formula  space group  method  lightness (L*)  CIELAB red-green coordinate a*  CIELAB yellow-blue coordinate b*  CIELAB chroma C*
orthorhombic WCoB  Pnma  r²SCAN  81  -1  5  5
orthorhombic SrAuGa3  Cmcm  r²SCAN  80  2  3  4
hexagonal Zr6RhIn2  P-62m  r²SCAN  77  0.00  1  1
YbPtGa  Pnma  r²SCAN  75  5  1  5
rhombohedral CaCuZnAl  R3m  r²SCAN  77  6  4  8
orthorhombic Ni8Al2As  Immm  r²SCAN  80  1  7  7
Mg6GaO8  Fm-3m  r²SCAN  19  8  -1  8
orthorhombic MgAuO2  Cmmm  r²SCAN  55  0.00  -3  3
monoclinic Pd8AgAs2  C2/m  r²SCAN  79  -1  2  2
Sc2Pt3Sn  P-3m1  r²SCAN  75  4  18  18
Mg2PdSn2  C2/m  r²SCAN  81  -1  -2  3
Mg2Ga5Al  Pbam  r²SCAN  95  1  1  1
monoclinic Ag6S2F  C2/m  r²SCAN  64  -1  -3  3
orthorhombic NiPd3  Pmm2  r²SCAN  84  0.00  3  3
tetragonal Mg2RhAu  P4/mmm  r²SCAN  85  1  14  14
orthorhombic MnNp2N3  Immm  r²SCAN  66  1  1  1